Simulation summary

Task: estimate the PET-MAD-S 1.6 (machine-learned potential) result for Cs3KAc4Cl16 in R-3m.
Answer: unit cell volume (hexagonal axes, 72 atoms) 2421 Å³

Q: What does r²SCAN give for monoclinic MgAlGeN₃ in Cc?
A: The cell volume (Z = 4) is 270.7 Å³.

Task: estimate the PBE result for monoclinic Ni₁₃Ga₈Ge in C2/m.
Answer: unit-cell volume 543.0 Å³ and number of formula units Z 2

Q: What does r²SCAN give for orthorhombic Ba₂PdF₆ in Cmce?
A: The unit cell volume (Z = 4) is 594.0 Å³.

Q: What does rev-vdW-DF2 give for monoclinic Hf₂Ta₂Se₇Te in Pm?
A: The unit-cell volume is 286.6 Å³ and the number of formula units Z is 1.

Task: estimate the SevenNet-0+D3(BJ) (machine-learned potential) result for tetragonal RbCsS in P4/nmm.
Answer: volume of the unit cell 234.1 Å³ and number of formula units Z 2

Task: estimate the r²SCAN result for orthorhombic V₆Mo₃MnCr₂ in Cmmm.
Answer: cell volume V 316.1 Å³ and number of formula units Z 2

Q: What does r2SCAN+rVV10 give for monoclinic CuTeSeI in P2₁/c?
A: The unit cell volume is 473.0 Å³ and the number of formula units Z is 4.